* Sr$_3$Mn$_2$RuO$_9$ (P$\bar{3}$m1): r²SCAN+U electric field gradient (EFG) V$_{zz}$ at manganese nuclei -0.02 ×10²¹ V/m², electric field gradient (EFG) V$_{zz}$ at ruthenium nuclei -0.04 ×10²¹ V/m²
* Ir$_5$BeGa$_4$ (P4/mmm): DFT (r2SCAN) electric field gradient (EFG) V$_{zz}$ at beryllium nuclei 0.04 ×10²¹ V/m²
* Ba6RhPt2Ag (R3): DFT (r2SCAN) electric field gradient (EFG) V$_{zz}$ at rhodium nuclei -1.66 ×10²¹ V/m², Rh quadrupolar asymmetry parameter η$_Q$ 0.00, electric field gradient (EFG) V$_{zz}$ at silver nuclei -3.32 ×10²¹ V/m², Ag quadrupolar asymmetry parameter η$_Q$ 0.00
* Y3Ag4Si4 (Immm): DFT (r2SCAN) electric field gradient (EFG) V$_{zz}$ at silver nuclei -3.83 ×10²¹ V/m², Ag quadrupolar asymmetry parameter η$_Q$ 0.26
* KV$_2$IO$_8$ (C2/m): DFT (r2SCAN) electric field gradient (EFG) V$_{zz}$ at potassium nuclei -2.29 ×10²¹ V/m², K quadrupolar asymmetry parameter η$_Q$ 0.41, size of the K NMR quadrupolar coupling C$_Q$ 3.33 MHz, highest pure quadrupole resonance frequency of potassium 1.71 MHz, electric field gradient (EFG) V$_{zz}$ at vanadium nuclei -2.71 ×10²¹ V/m², V quadrupolar asymmetry parameter η$_Q$ 0.73
* ferruccite (NaBF4) (Cmcm): DFT (r2SCAN) electric field gradient (EFG) V$_{zz}$ at sodium nuclei -0.43 ×10²¹ V/m², Na quadrupolar asymmetry parameter η$_Q$ 0.17, size of the Na NMR quadrupolar coupling C$_Q$ 1.07 MHz, highest pure quadrupole resonance frequency of sodium 0.537 MHz, electric field gradient (EFG) V$_{zz}$ at boron nuclei -0.044 ×10²¹ V/m², B quadrupolar asymmetry parameter η$_Q$ 0.67
* Sc5HfAg4 (P4/mmm): DFT (r2SCAN) electric field gradient (EFG) V$_{zz}$ at hafnium nuclei 11.0 ×10²¹ V/m², Hf quadrupolar asymmetry parameter η$_Q$ 0.00, size of the Hf NMR quadrupolar coupling C$_Q$ 900 MHz, highest pure quadrupole resonance frequency of hafnium 193 MHz
* C2H12N6O8S2Zn (I-42d): r²SCAN+rVV10 electric field gradient (EFG) V$_{zz}$ at sulfur nuclei -2.42 ×10²¹ V/m², S quadrupolar asymmetry parameter η$_Q$ 0.42, size of the S NMR quadrupolar coupling C$_Q$ 4.07 MHz, highest pure quadrupole resonance frequency of sulfur 2.09 MHz
* PtTi3S8 (R-3m): r²SCAN+rVV10 electric field gradient (EFG) V$_{zz}$ at titanium nuclei -2.14 ×10²¹ V/m², Ti quadrupolar asymmetry parameter η$_Q$ 0.28, size of the Ti NMR quadrupolar coupling C$_Q$ 12.8 MHz, highest pure quadrupole resonance frequency of titanium 2.72 MHz
* Ca$_8$Sb$_5$Te (I$\bar{4}$): r²SCAN+rVV10 electric field gradient (EFG) V$_{zz}$ at tellurium nuclei 4.75 ×10²¹ V/m², Te quadrupolar asymmetry parameter η$_Q$ 0.00
* Zr$_6$CoAs$_2$ (P$\bar{6}$2m): DFT (r2SCAN) electric field gradient (EFG) V$_{zz}$ at cobalt nuclei 8.82 ×10²¹ V/m², Co quadrupolar asymmetry parameter η$_Q$ 0.00, size of the Co NMR quadrupolar coupling C$_Q$ 89.6 MHz, highest pure quadrupole resonance frequency of cobalt 19.2 MHz, electric field gradient (EFG) V$_{zz}$ at arsenic nuclei -1.35 ×10²¹ V/m², As quadrupolar asymmetry parameter η$_Q$ 0.00
* InAl$_4$Sb$_5$ (Imm2): r²SCAN+rVV10 electric field gradient (EFG) V$_{zz}$ at indium nuclei 1.03 ×10²¹ V/m², In quadrupolar asymmetry parameter η$_Q$ 0.92, size of the In NMR quadrupolar coupling C$_Q$ 19.2 MHz, highest pure quadrupole resonance frequency of indium 2.97 MHz
* TaHfFeO₆ (P4₂nm): r²SCAN+U electric field gradient (EFG) V$_{zz}$ at iron nuclei -1.60 ×10²¹ V/m², Fe quadrupolar asymmetry parameter η$_Q$ 0.63, electric field gradient (EFG) V$_{zz}$ at hafnium nuclei 15.7 ×10²¹ V/m², Hf quadrupolar asymmetry parameter η$_Q$ 0.35, size of the Hf NMR quadrupolar coupling C$_Q$ 1283 MHz, highest pure quadrupole resonance frequency of hafnium 271 MHz
* In(NH$_3$)$_2$F$_3$ (C2/m): r²SCAN+rVV10 electric field gradient (EFG) V$_{zz}$ at indium nuclei 12.8 ×10²¹ V/m², In quadrupolar asymmetry parameter η$_Q$ 0.92, size of the In NMR quadrupolar coupling C$_Q$ 238 MHz, highest pure quadrupole resonance frequency of indium 36.8 MHz, electric field gradient (EFG) V$_{zz}$ at nitrogen nuclei -4.27 ×10²¹ V/m², N quadrupolar asymmetry parameter η$_Q$ 0.38
* RbTlSnTe2 (C2/m): r²SCAN+rVV10 electric field gradient (EFG) V$_{zz}$ at rubidium nuclei -3.15 ×10²¹ V/m², Rb quadrupolar asymmetry parameter η$_Q$ 0.36, size of the Rb NMR quadrupolar coupling C$_Q$ 10.2 MHz, highest pure quadrupole resonance frequency of rubidium 5.19 MHz, electric field gradient (EFG) V$_{zz}$ at thallium nuclei 7.59 ×10²¹ V/m², Tl quadrupolar asymmetry parameter η$_Q$ 0.23
* Nb$_2$NiTe$_2$Se$_4$ (C2/m): r²SCAN+rVV10 electric field gradient (EFG) V$_{zz}$ at nickel nuclei -7.78 ×10²¹ V/m², Ni quadrupolar asymmetry parameter η$_Q$ 0.17, size of the Ni NMR quadrupolar coupling C$_Q$ 30.5 MHz, highest pure quadrupole resonance frequency of nickel 15.3 MHz, electric field gradient (EFG) V$_{zz}$ at niobium nuclei 2.83 ×10²¹ V/m², Nb quadrupolar asymmetry parameter η$_Q$ 0.89
* Y$_2$TiIr$_3$ (P6$_3$/mmc): DFT (r2SCAN) electric field gradient (EFG) V$_{zz}$ at yttrium nuclei 4.70 ×10²¹ V/m², Y quadrupolar asymmetry parameter η$_Q$ 0.00, electric field gradient (EFG) V$_{zz}$ at titanium nuclei -5.75 ×10²¹ V/m², Ti quadrupolar asymmetry parameter η$_Q$ 0.00, size of the Ti NMR quadrupolar coupling C$_Q$ 34.3 MHz, highest pure quadrupole resonance frequency of titanium 7.36 MHz
* BaCaCdP2 (Cmc21): r²SCAN+rVV10 electric field gradient (EFG) V$_{zz}$ at barium nuclei 5.61 ×10²¹ V/m², Ba quadrupolar asymmetry parameter η$_Q$ 0.93, size of the Ba NMR quadrupolar coupling C$_Q$ 32.0 MHz, highest pure quadrupole resonance frequency of barium 18.2 MHz, electric field gradient (EFG) V$_{zz}$ at calcium nuclei 1.38 ×10²¹ V/m², Ca quadrupolar asymmetry parameter η$_Q$ 0.39
* WCo$_6$Al$_5$ (Cmmm): DFT (r2SCAN) electric field gradient (EFG) V$_{zz}$ at tungsten nuclei -6.85 ×10²¹ V/m², W quadrupolar asymmetry parameter η$_Q$ 0.28
* Na3NpV2S6 (C2/m): DFT (r2SCAN) electric field gradient (EFG) V$_{zz}$ at vanadium nuclei -4.42 ×10²¹ V/m², V quadrupolar asymmetry parameter η$_Q$ 0.60, size of the V NMR quadrupolar coupling C$_Q$ 5.55 MHz, highest pure quadrupole resonance frequency of vanadium 1.15 MHz
* SrMgGa$_3$ (I$\bar{4}$m2): DFT (r2SCAN) electric field gradient (EFG) V$_{zz}$ at strontium nuclei 3.10 ×10²¹ V/m², Sr quadrupolar asymmetry parameter η$_Q$ 0.00, size of the Sr NMR quadrupolar coupling C$_Q$ 22.9 MHz, highest pure quadrupole resonance frequency of strontium 3.81 MHz, electric field gradient (EFG) V$_{zz}$ at magnesium nuclei -1.41 ×10²¹ V/m², Mg quadrupolar asymmetry parameter η$_Q$ 0.00
* CuCoSiS4 (Imma): DFT (r2SCAN) electric field gradient (EFG) V$_{zz}$ at copper nuclei 0.63 ×10²¹ V/m², Cu quadrupolar asymmetry parameter η$_Q$ 0.83, size of the Cu NMR quadrupolar coupling C$_Q$ 3.33 MHz, highest pure quadrupole resonance frequency of copper 1.85 MHz, electric field gradient (EFG) V$_{zz}$ at cobalt nuclei 1.18 ×10²¹ V/m², Co quadrupolar asymmetry parameter η$_Q$ 0.65
* Mg$_4$Sn$_5$ (I4/mmm): DFT (r2SCAN) electric field gradient (EFG) V$_{zz}$ at magnesium nuclei 0.14 ×10²¹ V/m², Mg quadrupolar asymmetry parameter η$_Q$ 0.17, size of the Mg NMR quadrupolar coupling C$_Q$ 0.668 MHz, highest pure quadrupole resonance frequency of magnesium 0.199 MHz
* MgNi$_{15}$Al$_4$ (P4/mmm): DFT (r2SCAN) electric field gradient (EFG) V$_{zz}$ at magnesium nuclei 0.16 ×10²¹ V/m², Mg quadrupolar asymmetry parameter η$_Q$ 0.00, size of the Mg NMR quadrupolar coupling C$_Q$ 0.787 MHz, highest pure quadrupole resonance frequency of magnesium 0.236 MHz